DFT results

According to r2SCAN+rVV10, with independent particles, Bi<sub>2</sub>Ga<sub>2</sub>Sn<sub>3</sub> (Pnnm, no. 58) has an optical constant k of the film at 193 nm of 2.05, a n<sub>film</sub>(193 nm) of 0.42 and a film thickness required to reach an optical density of 3 at 193 nm of 58 nm.
At the r2SCAN+rVV10 with the gap of HSE06, with independent particles level, I<sub>3</sub>OSc<sub>2</sub> (C2/m, no. 12) shows an optical constant k of the film at 193 nm of 1.33 and a n<sub>film</sub>(193 nm) of 2.13.
According to r2SCAN with the gap of HSE06, with independent particles, Ga7Ti2V7O32 (P1) has an optical constant k of the film at 193 nm of 1.19 and a n<sub>film</sub>(193 nm) of 2.19.
At the r2SCAN with the gap of HSE06, with independent particles level, BaCaISb (R3m, no. 160) shows an optical constant k of the film at 193 nm of 1.41 and a n<sub>film</sub>(193 nm) of 1.72.
At the r2SCAN, with independent particles level, Cr<sub>8</sub>Rh (I4/mmm, no. 139) shows an optical constant k of the film at 193 nm of 2.41, a n<sub>film</sub>(193 nm) of 0.85 and a film thickness required to reach an optical density of 3 at 193 nm of 47 nm.